{"formula": "amorphous Ta2O5", "case": "Cu on Ta's site, mean over sites", "xc": "hybrid DFT (HSE06)", "remark": "this method missed its lab check; a learned potential made the glass; often inside a band", "E_vert(-3→-4) referenced to the valence band maximum [eV]": 5.19, "vertical (Franck–Condon) -3 → -4 transition level below the CBM [eV]": -0.30}
{"formula": "amorphous SiO2", "case": "Ca on Si's site, mean over sites", "xc": "hybrid DFT (HSE06)", "remark": "this method missed its lab check; a learned potential made the glass; HSE06 spreads holes too much in silica", "E_vert(-1→0) referenced to the valence band maximum [eV]": 1.24, "vertical (Franck–Condon) -1 → 0 transition level below the CBM [eV]": 6.25, "E_vert(-1→-2) referenced to the valence band maximum [eV]": 5.68, "vertical (Franck–Condon) -1 → -2 transition level below the CBM [eV]": 1.81, "E_vert(-2→-1) referenced to the valence band maximum [eV]": 2.40, "vertical (Franck–Condon) -2 → -1 transition level below the CBM [eV]": 5.07}
{"formula": "amorphous TeO₂", "case": "sulfur-on-oxygen substitution, site-to-site average", "xc": "hybrid DFT (HSE06)", "remark": "this method missed its lab check; a learned potential made the glass", "E_vert(+1→0) referenced to the valence band maximum [eV]": 2.06, "vertical (Franck–Condon) +1 → 0 transition level below the CBM [eV]": 1.87, "E_vert(-1→0) referenced to the valence band maximum [eV]": 1.48, "vertical (Franck–Condon) -1 → 0 transition level below the CBM [eV]": 2.45}